{"formula": "TaAlCu4", "sg": "F-43m", "xc": "HSE", "unit cell volume (24 atoms) [Å³]": 320.8}
{"formula": "InAlO₃", "sg": "R3c, #161", "xc": "SevenNet-l3i5+D3(BJ) (machine-learned potential)", "unit cell volume (hexagonal axes, 30 atoms) [Å³]": 310.0}